| formula | space group | system | theory | Seebeck coefficient (1e+18 cm⁻³ doping, 900 K) [μV K⁻¹] | Seebeck coefficient (1e+19 cm⁻³ doping, 900 K) [μV K⁻¹] | Seebeck coefficient (1e+20 cm⁻³ doping, 900 K) [μV K⁻¹] | Seebeck coefficient (1e+21 cm⁻³ doping, 900 K) [μV K⁻¹] |
|---|---|---|---|---|---|---|---|
| tetragonal HfCu₄S₄ | I4̄2m | n-type carriers | r2SCAN + spin-orbit coupling | -671 | -474 | -281 | -125 |
| monoclinic ScBiS₃ | P2₁/m | holes in the valence band | HSE06 + spin-orbit coupling | 634 | 437 | 242 | 70 |